crystal; space group; system; method; remark; surface energy per unit area [J m⁻²]
orthorhombic Pb₂Pd₃Sb (010); Cmc2₁; -; r2SCAN+rVV10; perhaps lowered by a distortion; 0.99
trigonal SnAg₂BaS₄ (101̄2); P3₁21; -; r2SCAN; -; 0.46
VIr2; I41/amd; (101) surface, 3.7 Å film; LDA; doubtful: it includes the strain energy of another functional's geometry; 3.68
monoclinic potassium binoxalate (KHC₂O₄); P2₁/c; (010) slab, top layer KO, then O; r2SCAN+rVV10; -; 0.41
alpha-zinc diphosphide (111); P4₃2₁2; -; r2SCAN; -; 0.78
C40 vanadium disilicide (101̄1); -; top layer a half-occupied layer of Si, then Si; r2SCAN; -; 2.14
monoclinic Mo₂Nb₂O₁₁ (010); Cm; -; r2SCAN; -; 0.86
tetragonal Pd₂DySi₂ (103); I4/mmm; top layer Pd, then Si; r2SCAN; -; 1.39